{"formula": "terbium disulfide (TbS2)", "sg": "P2_1/c", "xc": "r²SCAN", "average Bader charge of Tb [e]": 1.95, "average Bader charge of S [e]": -0.98}
{"formula": "pentavanadium octasulfide (V5S8)", "sg": "P312", "xc": "r²SCAN+rVV10", "average Bader charge of V [e]": 1.44, "average Bader charge of S [e]": -0.90}
{"formula": "AgSb3S5", "sg": "C2/m", "xc": "r²SCAN", "average Bader charge of Ag [e]": 0.49, "average Bader charge of Sb [e]": 1.27, "average Bader charge of S [e]": -0.86}
{"formula": "Ca2Fe(BO3)2", "sg": "C2/m", "xc": "r²SCAN+U", "average Bader charge of Ca [e]": 1.63, "average Bader charge of Fe [e]": 1.51, "average Bader charge of B [e]": 2.39, "average Bader charge of O [e]": -1.59}
{"formula": "AlSb3Se6", "sg": "P2_1/m", "xc": "r²SCAN+rVV10", "average Bader charge of Al [e]": 2.15, "average Bader charge of Sb [e]": 1.00, "average Bader charge of Se [e]": -0.86}
{"formula": "Sc5Au2In4", "sg": "Pbam", "xc": "r²SCAN", "average Bader charge of Sc [e]": 1.47, "average Bader charge of Au [e]": -1.81, "average Bader charge of In [e]": -0.93}
{"formula": "La3Sc2", "sg": "R-3m", "xc": "r²SCAN", "average Bader charge of La [e]": -0.03, "average Bader charge of Sc [e]": 0.04}
{"formula": "C13H9BrF3N", "sg": "P2_1/m", "xc": "r²SCAN+rVV10", "average Bader charge of C [e]": 0.22, "average Bader charge of H [e]": 0.05, "average Bader charge of N [e]": -1.29, "average Bader charge of Br [e]": 0.00, "average Bader charge of F [e]": -0.68}